Computed values

Calculations on TiW2TaSi4 (Pmm2) with SevenNet-l3i5 (machine-learned potential) yield a cell volume V of 120.2 Å³ and a number of formula units Z of 1.